Calculated properties

CrP4 in C2/c by PBEsol -> ΔH<sub>f</sub> -0.38 eV/atom